First-principles data

crystal & symmetry & functional & result \\
\hline
Fe3CoB4 & Pmm2 & DFT-r2SCAN & theoretical density 7.06 g/cm3; formation energy ΔEcp relative to the most competing phases 15 meV atom⁻¹; E_coh per atom 5.69 eV per atom; N(EF) 0.44 per eV per atom \\
TiNS4 & #2 & DFT-HSE06 & calculated band gap 1.34 eV \\
Th2Sb3Se & #99 & DFT-PBEsol & magnetic moment 0.00 μB per atom \\
NaAgHfF6 & #174 & DFT-r2SCAN & theoretical density 6.63 g/cm3; E_coh per atom 4.94 eV per atom \\
CdGeN2 & #166 & PET-MAD-S 1.6+D3(BJ) (machine-learned potential) & cell volume per atom 10.8 Å3/atom \\
Nb2In7C & #166 & DFT-r2SCAN & flat-surface absorptance averaged over the solar spectrum 19 %; Q_LSP (−ε′/ε″) at 633 nm 1.04; R at 633 nm 80 %; T_vis (daylight, 10 nm thick film) 13 %; ΔR between polarizations at 633 nm 13 points; imaginary part of the interband dielectric function averaged over 800–2500 nm 102.3 \\
In2AlSbAs2 & I-4m2 & DFT-r2SCAN & cell volume per atom 28.5 Å3/atom \\
γ-CuI & #216 & HSE06+D3 & magnetic moment 0.00 μB per atom \\